First-principles data

| Formula | Space group | Functional | Result |
|---|---|---|---|
| LaFe2Si2 | I4/mmm | r2SCAN | unit-cell volume (10 atoms) 171.5 Å³ |
| CdHg3BeSe5 | Imm2 | PBEsol | volume of the conventional unit cell (Z = 2) 521.6 Å³ |
| Ti3MoGa2 | Cmmm | r2SCAN | volume of the conventional unit cell (Z = 2) 187.1 Å³ |
| In2Sc3Ag2Li3O10 | P-3m1 | r2SCAN | unit cell volume (20 atoms) 237.4 Å³ |